Calculated properties

We ran GGA-PBEsol on Ba3LaY3O9 (R3) (remark: doubtful: the cell and its end members may not have kept one structure) and found that its ΔE_mix vs. R3 Ba3Y4O9 and R3 Ba3La4O9 is 1.872 meV per atom.